Calculated properties

N12-SX predicts that a 2D sheet of Ti₂ZrHfSe₈ (-0.5% in-plane uniaxial strain perpendicular to the shortest lattice vector) has a computed energy band gap of 0.56 eV.

r2SCAN meta-GGA predicts that RuNi₂MgC (space group P4/mmm) has an electric field gradient V_zz at C of -0.83 ×10²¹ V/m² and an asymmetry parameter η of the C EFG tensor of 0.00.